Computed values

NbPd4 (space group I4/m) | DFT (r2SCAN) | min. optical phonon freq. at Γ (imag. as negative) 130.2 cm⁻¹
HfZr2C2 (space group R-3m) | DFT (PBEsol) | min. optical phonon freq. at Γ (imag. as negative) 131.3 cm⁻¹ | basal-plane resistivity due to electron-phonon scattering at 300 K 14.57 μΩ-cm | phonon-induced electrical resistivity in the c direction at 300 K 38.24 μΩ-cm | λ_ep 0.162 | electron mean free path λ (300 K) 12.02 nm
Sc2PbSnO6 (space group R3), (0001) in-plane biaxial strain of +3%, no out-of-plane cell relaxation | hybrid DFT (HSE06) | min. optical phonon freq. at Γ (imag. as negative) 64.93 cm⁻¹
BaRh2P2 (space group I4/mmm) | DFT-LDA | min. optical phonon freq. at Γ (imag. as negative) 85.29 cm⁻¹
SrYAuSTe2 (space group Cmcm), on the lattice of SrLaAuSTe2 | DFT (r2SCAN) | min. optical phonon freq. at Γ (imag. as negative) -32.52 cm⁻¹
Sr2Li3Al4Si (space group P-4m2) | MACE-MPA-0 (machine-learned potential) | min. optical phonon freq. at Γ (imag. as negative) 66.27 cm⁻¹
V8Pd (space group I4/mmm), under 1.5 GPa pressure | DFT (PBEsol) | min. optical phonon freq. at Γ (imag. as negative) 147.7 cm⁻¹
NaAlAsH (space group P63mc), at 6 GPa | PET-MAD-S 1.6 (machine-learned potential) | min. optical phonon freq. at Γ (imag. as negative) 80.31 cm⁻¹
Pb4SiGe3 (space group P3m1), under biaxial strain of -1.5% in the (10-10) plane | DFT (PBEsol) | min. optical phonon freq. at Γ (imag. as negative) 19.54 cm⁻¹
InTe (space group R-3m) | rVV10 | min. optical phonon freq. at Γ (imag. as negative) 32.18 cm⁻¹
AgCuS (space group P63/mmc) | vdW-DF-cx (remark: doubtful: it relaxed to a cell whose proportions differ from the given one's by over 8%) | min. optical phonon freq. at Γ (imag. as negative) 46.85 cm⁻¹
L12 TiIr3, under biaxial strain of +2% in the (111) plane | DFT (PBEsol) | min. optical phonon freq. at Γ (imag. as negative) 116.1 cm⁻¹
Sc2OS (space group R-3m) | DFT (PBEsol) | min. optical phonon freq. at Γ (imag. as negative) 216.8 cm⁻¹
HfTiZnGa (space group I-4m2) | hybrid DFT (HSE06) | min. optical phonon freq. at Γ (imag. as negative) 157.9 cm⁻¹
LaLuZrGa2 (space group I-4m2) | hybrid DFT (HSE06) | min. optical phonon freq. at Γ (imag. as negative) 86.32 cm⁻¹
KGaSi (space group P63/mmc) | DFT (r2SCAN) | min. optical phonon freq. at Γ (imag. as negative) 40.42 cm⁻¹ | directionally averaged lattice thermal conductivity κ_L at 300 K 8.875 W/m-K | 300 K lattice thermal conductivity (LTC) transverse to the c axis 12.14 W/m-K | lattice thermal conductivity in the c direction at 300 K 2.343 W/m-K | direction-averaged lattice contribution to the thermal conductivity at 300 K with every element isotopically pure 9.473 W/m-K
FePb (space group P6/mmm) | hybrid DFT (HSE06) | min. optical phonon freq. at Γ (imag. as negative) 46.71 cm⁻¹
In5GaP5Bi (space group Pmm2) | PET-MAD-S 1.6 (machine-learned potential) | min. optical phonon freq. at Γ (imag. as negative) 26.02 cm⁻¹ | directionally averaged lattice thermal conductivity κ_L at 300 K 5.863 W/m-K | direction-averaged lattice contribution to the thermal conductivity at 300 K with every element isotopically pure 5.900 W/m-K
Mg4ZnTe5 (space group R3m) | hybrid DFT (HSE06) | min. optical phonon freq. at Γ (imag. as negative) 26.02 cm⁻¹
Ag3SO4F (space group P-43m) | HISS | min. optical phonon freq. at Γ (imag. as negative) 46.10 cm⁻¹
ZrHf2O6 (space group Cm) | MACE-MPA-0 (machine-learned potential) | min. optical phonon freq. at Γ (imag. as negative) -94.93 cm⁻¹
Mg2Pt3As (space group R-3m), on the lattice of Mg2Ni3As | DFT (PBEsol) | min. optical phonon freq. at Γ (imag. as negative) -91.51 cm⁻¹
Ca2Pt5AuAl4 (space group Cmmm), -0.75% [001] uniaxial strain | DFT (r2SCAN) | min. optical phonon freq. at Γ (imag. as negative) 31.54 cm⁻¹
CdAu2Al (space group P4/mmm) | hybrid DFT (HSE06) | min. optical phonon freq. at Γ (imag. as negative) -35.55 cm⁻¹
HfZn5 (space group Cmmm) | DFT (r2SCAN) | min. optical phonon freq. at Γ (imag. as negative) 91.68 cm⁻¹
YInS2 (space group R-3m) | DFT (PBEsol) | min. optical phonon freq. at Γ (imag. as negative) 50.11 cm⁻¹ | ⟨ε_∞⟩ 8.894 | n_avg (long-wavelength limit, mean over directions) 2.982
C15 LaRh2 | hybrid DFT (HSE06) | min. optical phonon freq. at Γ (imag. as negative) 62.10 cm⁻¹
CsRb2Na3P2 (space group R-3m) | PBEsol+D3(BJ) | min. optical phonon freq. at Γ (imag. as negative) -26.88 cm⁻¹
In3AlAs4 (space group Pm) | DFT (r2SCAN) | min. optical phonon freq. at Γ (imag. as negative) 43.97 cm⁻¹
Mn2Ge (space group P63/mmc), -0.5% biaxial strain in the (0001) plane | SevenNet-0 (machine-learned potential) | min. optical phonon freq. at Γ (imag. as negative) -109.0 cm⁻¹
In7PAs6 (space group R3m), under uniaxial strain of +2% in the [11-20] direction, other dimensions fixed | DFT (PBEsol) | min. optical phonon freq. at Γ (imag. as negative) 24.78 cm⁻¹
HgZnCdSe3 (space group Cc) | DFT (PBEsol) | min. optical phonon freq. at Γ (imag. as negative) 26.97 cm⁻¹